According to DFT-r2SCAN, C3 Ta2 Ti1 in Immm, No. 71 has a volume of 10.8 Å³/atom.

According to r2SCAN+U, MnInO3 in P-1 has a 45 component of the elastic stiffness tensor in Voigt notation of -1.0 GPa, a 46 component of the elastic stiffness tensor in Voigt notation of -10.5 GPa and a 56 component of the elastic stiffness tensor in Voigt notation of -0.3 GPa.

At the DFT-r2SCAN level, the (103) surface of ErFe2Si2 in I4/mmm (ending in Fe over Si) shows a workfunction of 3.99 eV.

According to r2SCAN+SOC, free carriers (electrons) in O6 Rh2 U1 in P4_2/mnm, No. 136 (remark: The undoped crystal's own electrons and holes change the coefficient by 10 μV/K or more up to 10¹⁸ per cm³ at 300 K, up to 10²⁰ at 600 K and up to 10²¹ at 900 K, and the second set's often at heavier doping and lower temperature too. Those values, of which some even have their sign reversed, hang on the gap, and on giving electrons and holes the same relaxation time. r2SCAN usually makes a gap too narrow. HSE06 gives these bands a gap of 1.96 eV; The electrons are so heavy that they may hop rather than move in bands, which the calculation assumes) has a 900 K Seebeck coefficient when doped to 1e+18 carriers per cubic centimeter of 336 μV K⁻¹, a 900 K Seebeck coefficient when doped to 1e+19 carriers per cubic centimeter of 336 μV K⁻¹, a 900 K Seebeck coefficient when doped to 1e+20 carriers per cubic centimeter of 324 μV K⁻¹ and a 900 K Seebeck coefficient when doped to 1e+21 carriers per cubic centimeter of -58 μV K⁻¹.

At the DFT-r2SCAN level, Fe1 Sc2 in I4/mmm, No. 139 shows a K0 of 70 GPa.

According to DFT-HSE06, C3H10BF4N in P2_1/m, No. 11 has a computed energy gap of 10.04 eV.

According to DFT-r2SCAN, Ca1 Cu1 N1 in P4_2/mmc, No. 131 has a computed minimum direct energy gap of 0.561 eV.

According to r2SCAN+rVV10, Cl6 Na1 Os1 Rb1 in C2, No. 5 has an electron effective mass me* at 3° from a of 14 m_e.

According to DFT-r2SCAN, GeSi6C in P3m1 has a lowest optical-branch frequency at the BZ center (negative for an imaginary mode) of 77.70 cm-1.

According to DFT-r2SCAN, the 119Sn Mössbauer spectrum of Ca2SnGe2 in P4/mbm has a Sn IS vs. CaSnO3 or SnO2 of 2.36 mm/s, a Sn Mössbauer ΔEQ of 1.49 mm/s, a Sn-site Vzz of -17.9 ×10²¹ V/m² and an EFG asymmetry (Sn) of 0.00.

According to DFT-HSE06, Ag1 Ba1 Sn1 in P4/nmm, No. 129 has a formation energy of -0.47 eV atom⁻¹.

According to r2SCAN+U, Sr3PbNiO6 in R-3c has a Sr-site Vzz of 5.20 ×10²¹ V/m², an EFG asymmetry (Sr) of 0.61, a magnitude of the Sr quadrupole coupling constant of 38.4 MHz, a highest NQR transition frequency for Sr of 6.20 MHz, a Pb-site Vzz of -18.8 ×10²¹ V/m² and an EFG asymmetry (Pb) of 0.00.